DFT results

compound	symmetry	functional	result	experiment
BaPtSb	P63/mmc	r2SCAN	modulus of rigidity (G) 25 GPa; Young's modulus 66 GPa	-
strontium monosilicide	Cmcm	r2SCAN	modulus of rigidity (G) 34.5 GPa; Young's modulus 82.5 GPa; Poisson's coefficient ν 0.20; crystallographic density Dx 3.45 g/cm3; inverse volume compressibility 44.5 GPa; universal anisotropic index 0.20	SrSi (CrB type (CaSi isotype), Cmcm): density = 3.47 g/cm³ (single crystal, X-ray density)
Bi₂MnTi₆	P6̄2m	r2SCAN	modulus of rigidity (G) 50.8 GPa; Young's modulus 130 GPa; Poisson's coefficient ν 0.28; crystallographic density Dx 7.52 g/cm3; inverse volume compressibility 94.7 GPa; universal anisotropic index 0.53	-
MoO₁₂Sc₆	R3̄	r2SCAN	modulus of rigidity (G) 79.9 GPa; Young's modulus 209 GPa; Poisson's coefficient ν 0.31; crystallographic density Dx 4.32 g/cm3; inverse volume compressibility 179 GPa; universal anisotropic index 0.68	-
Ba₃O₁₂SrW₂Zn₂	R3m	r2SCAN	modulus of rigidity (G) 64.5 GPa; Young's modulus 168 GPa; Poisson's coefficient ν 0.31; crystallographic density Dx 7.49 g/cm3; inverse volume compressibility 145 GPa; universal anisotropic index 0.74	-
OsY₃	Pnma	r2SCAN	modulus of rigidity (G) 31.1 GPa; Young's modulus 80.8 GPa; Poisson's coefficient ν 0.30; crystallographic density Dx 7.06 g/cm3; inverse volume compressibility 66.6 GPa; universal anisotropic index 0.25	-
Sb₂Te₅	C2/m	r²SCAN+rVV10	modulus of rigidity (G) 7.4 GPa; Young's modulus 18.0 GPa; Poisson's coefficient ν 0.21; crystallographic density Dx 5.34 g/cm3; inverse volume compressibility 5.7 GPa; universal anisotropic index 10	-
MgMn₂Se₃	Immm	r2SCAN	modulus of rigidity (G) 42.6 GPa; Young's modulus 106 GPa; Poisson's coefficient ν 0.25; crystallographic density Dx 5.09 g/cm3; inverse volume compressibility 70.4 GPa; universal anisotropic index 0.00	-
Au₅BiGe	P4/mmm	r2SCAN	modulus of rigidity (G) 9.0 GPa; Young's modulus 26.3 GPa; Poisson's coefficient ν 0.46; crystallographic density Dx 14.6 g/cm3; inverse volume compressibility 101 GPa; universal anisotropic index 0.26	-
pyrochlore yttrium hafnate	-	r2SCAN	modulus of rigidity (G) 103 GPa; Young's modulus 260 GPa	-
nickel(II) pyrovanadate	Fdd2	r²SCAN+U	modulus of rigidity (G) 21 GPa; Young's modulus 58 GPa	-
Bi2Te2O7	C2/m	r2SCAN	modulus of rigidity (G) 20.6 GPa; Young's modulus 51.6 GPa; Poisson's coefficient ν 0.25; crystallographic density Dx 7.04 g/cm3; inverse volume compressibility 27.0 GPa; universal anisotropic index 3.7	-